Simulation summary

With r²SCAN, we obtain for V3Mo [Fm-3m] a frequency of the lowest Γ-point optical mode (negative values denote imaginary frequencies) of 228.5 cm^-1, an isotropically averaged linear thermal expansion coefficient (TEC) at room temperature of 7.241 ppm/°C, a mean Gruneisen parameter ⟨γ⟩ (300 K) of 1.614, a C_P(T = 300 K) of 96.44 J/(mol K) and an entropy at 298.15 K of 113.44 J/(mol K).
Calculations on In5AsSb4 [I-4m2] with r²SCAN yield a frequency of the lowest Γ-point optical mode (negative values denote imaginary frequencies) of 35.68 cm^-1, an isotropically averaged linear thermal expansion coefficient (TEC) at room temperature of 5.083 ppm/°C, a mean Gruneisen parameter ⟨γ⟩ (300 K) of 0.592, a C_P(T = 300 K) of 241.7 J/(mol K) and an entropy at 298.15 K of 434.8 J/(mol K).
With PBEsol, we obtain for Al3Ga [Pm-3m, No. 221] a frequency of the lowest Γ-point optical mode (negative values denote imaginary frequencies) of 125.8 cm^-1, an isotropically averaged linear thermal expansion coefficient (TEC) at room temperature of 23.70 ppm/°C, a mean Gruneisen parameter ⟨γ⟩ (300 K) of 2.222, a C_P(T = 300 K) of 99.08 J/(mol K) and an entropy at 298.15 K of 130.32 J/(mol K).
With PBEsol, we obtain for Cd2AgAlTe4 [I-42m, No. 121] a frequency of the lowest Γ-point optical mode (negative values denote imaginary frequencies) of 32.77 cm^-1, an isotropically averaged linear thermal expansion coefficient (TEC) at room temperature of 5.136 ppm/°C, a mean Gruneisen parameter ⟨γ⟩ (300 K) of 0.562, a C_P(T = 300 K) of 192.32 J/(mol K) and an entropy at 298.15 K of 357.52 J/(mol K).
With r²SCAN, we obtain for CaBaTi2O6 [Amm2, No. 38] a frequency of the lowest Γ-point optical mode (negative values denote imaginary frequencies) of 94.78 cm^-1, a C_P(T = 300 K) of 197.1 J/(mol K) and an entropy at 298.15 K of 201.8 J/(mol K).
Calculations on CrVO4-type InPO4 with PET-OMAD-S (machine-learned potential) yield a frequency of the lowest Γ-point optical mode (negative values denote imaginary frequencies) of 84.85 cm^-1, an isotropically averaged linear thermal expansion coefficient (TEC) at room temperature of 7.311 ppm/°C, a mean Gruneisen parameter ⟨γ⟩ (300 K) of 0.816, a C_P(T = 300 K) of 101.94 J/(mol K) and an entropy at 298.15 K of 103.62 J/(mol K).
Calculations on BaSrSi [Pnma, No. 62] with r²SCAN yield a frequency of the lowest Γ-point optical mode (negative values denote imaginary frequencies) of 44.62 cm^-1, an isotropically averaged linear thermal expansion coefficient (TEC) at room temperature of 15.80 ppm/°C, a mean Gruneisen parameter ⟨γ⟩ (300 K) of 1.243, a C_P(T = 300 K) of 73.83 J/(mol K) and an entropy at 298.15 K of 131.19 J/(mol K).
With PBEsol, we obtain for Ta2CrRu [Fm-3m, No. 225] a frequency of the lowest Γ-point optical mode (negative values denote imaginary frequencies) of 168.3 cm^-1, an isotropically averaged linear thermal expansion coefficient (TEC) at room temperature of 5.636 ppm/°C, a mean Gruneisen parameter ⟨γ⟩ (300 K) of 1.712, a C_P(T = 300 K) of 94.56 J/(mol K) and an entropy at 298.15 K of 121.16 J/(mol K).
Calculations on GeSi3 [Fmm2, No. 42] with r²SCAN yield a frequency of the lowest Γ-point optical mode (negative values denote imaginary frequencies) of 135.7 cm^-1, an isotropically averaged linear thermal expansion coefficient (TEC) at room temperature of 3.072 ppm/°C, a mean Gruneisen parameter ⟨γ⟩ (300 K) of 0.486, a C_P(T = 300 K) of 82.96 J/(mol K) and an entropy at 298.15 K of 89.28 J/(mol K).
Calculations on AlB3N4 [P-43m, No. 215] with PET-OMAD-S (machine-learned potential) yield a frequency of the lowest Γ-point optical mode (negative values denote imaginary frequencies) of 450.3 cm^-1, an isotropically averaged linear thermal expansion coefficient (TEC) at room temperature of 2.734 ppm/°C, a mean Gruneisen parameter ⟨γ⟩ (300 K) of 0.937, a C_P(T = 300 K) of 89.60 J/(mol K) and an entropy at 298.15 K of 45.760 J/(mol K).
With PET-OMAD-S (machine-learned potential), we obtain for ZrRhSb [F-43m] a frequency of the lowest Γ-point optical mode (negative values denote imaginary frequencies) of 178.8 cm^-1, an isotropically averaged linear thermal expansion coefficient (TEC) at room temperature of 8.048 ppm/°C, a mean Gruneisen parameter ⟨γ⟩ (300 K) of 1.697, a C_P(T = 300 K) of 71.82 J/(mol K) and an entropy at 298.15 K of 99.84 J/(mol K).
Calculations on MgYCu2 [P63/mmc, No. 194] with PET-OMAD-S (machine-learned potential) yield a frequency of the lowest Γ-point optical mode (negative values denote imaginary frequencies) of 81.16 cm^-1, an isotropically averaged linear thermal expansion coefficient (TEC) at room temperature of 15.97 ppm/°C, a mean Gruneisen parameter ⟨γ⟩ (300 K) of 1.623, a C_P(T = 300 K) of 97.20 J/(mol K) and an entropy at 298.15 K of 143.64 J/(mol K).